Simulation summary

formula & space group & functional & density ρ [g/cm3] & energy relative to competing phases [meV/atom] & cohesive energy [eV/atom] \\
\hline
Rb₂SeO₃ & P-3m1, No. 164 & r2SCAN+rVV10 & 3.92 & -69 & 3.78 \\